Q: What does DFT-r2SCAN give for FO4SrTc in C2/m?
A: The formation energy relative to the convex hull is 80 meV per atom, the E_coh is 5.27 eV/atom and the ρ is 3.34 g cm⁻³.